LiScF4 [I41/a] | r2SCAN | theoretical density: 3.42 g cm⁻³ | decomposition energy ΔEd (compound minus competing phases): -9 meV/atom | energy of cohesion: 5.42 eV per atom
RbNaCdCl4 [No. 11] | r²SCAN+rVV10 | main component Vzz of the EFG tensor at Rb: -3.14 ×10²¹ V/m² | asymmetry parameter of the electric field gradient at Rb: 0.18 | magnitude of CQ(Rb): 10.1 MHz | highest Rb NQR frequency: 5.10 MHz | main component Vzz of the EFG tensor at Na: -0.73 ×10²¹ V/m² | asymmetry parameter of the electric field gradient at Na: 0.27
La3ScSn2 [No. 71] | r2SCAN | C_abs/V of a small sphere in water (400–700 nm): 18 μm²/μm³ | C_abs/V of a small sphere in water (700–1350 nm): 5.7 μm²/μm³
Cd3Zn3SeTe5 [No. 156], neutral antisite tellurium on the zinc sublattice (next to 1 Se and 3 Te), 36-atom host supercell | HSE06@PBE | theoretical widest DOS gap near the Fermi level EF: 0.847 eV | theoretical energy of the lowest unoccupied state relative to the highest occupied state: 0.847 eV